DFT results

Calculations on Cs2PbCl6 [Fm-3m] (+2.4% biaxial strain in the (001) plane, other dimensions held) with HSE yield a computed energy band gap of 2.6 eV. With linear response in PBEsol, we obtain for S2 Sb1 [R-3m] an electron-phonon coupling constant λ of 1.29. Calculations on Ge7 Rh3 [Im-3m] with r²SCAN yield a ρ of 8.30 g cm⁻³, an E_compound − E_competing phases of 76 meV per atom, a cohesion energy of 4.61 eV atom⁻¹ and an electronic DOS g(EF) of 0.24 per eV per atom. Calculations on Ac1 Ni2 O6 Pb1 [Fm-3m] with r²SCAN yield a ρ of 9.44 g cm⁻³, a cohesion energy of 4.96 eV atom⁻¹ and an electronic DOS g(EF) of 0.381 per eV per atom. Calculations on ferroelectric lithium metaniobate (at 16 GPa) with HSE06@PBE yield a computed direct band gap of 5.719 eV. Experimentally, LiNbO3 (R3c) at ambient pressure has a smallest direct gap of 3.9 eV (single crystal, 298 K, direct transition). With GGA-PBEsol, we obtain for rock-salt SrS [Fm-3m] (at 6 GPa) an average lattice thermal conductivity at 300 K of 25.32 W m⁻¹ K⁻¹ and an average lattice thermal conductivity of the isotopically pure crystal at 300 K of 25.75 W m⁻¹ K⁻¹. Calculations on Cu2 Li3 O6 Sb1 [C2/c] (compare: mixture) with PBEsol against the same mixture relaxed again yield a PBEsol energy relative to the mixture of competing phases of 42 meV per atom. Calculations on O3 Sc1 Ti1 [R-3] (no spin) with r²SCAN yield a volume per atom of 11 A^3/atom.